DFT results

[r2SCAN+rVV10] CrTa2Se6 [C2/m]: Cr local moment = 2.71 μ_B, Ta local moment = -0.06 μ_B